Calculated properties

1. NiPb<sub>3</sub>P<sub>4</sub> (space group I-42m): MACE-MPA-0 (machine-learned potential) volume of the conventional unit cell 417.4 Å³, number of atoms in the cell 16
2. FePtF<sub>6</sub> (space group P-31c): MACE-MPA-0 (machine-learned potential) volume of the conventional unit cell (16 atoms) 212.3 Å³, volume per atom 13.27 Å³
3. BiOF (bismuth oxyfluoride) (space group R-3m): GGA-PBEsol volume of the conventional unit cell (hexagonal axes) 275.4 Å³, number of atoms in the cell 18, volume per atom 15.30 Å³
4. ilmenite-type lithium niobate: SevenNet-l3i5 (machine-learned potential) volume of the conventional unit cell (hexagonal axes, Z = 6) 350.5 Å³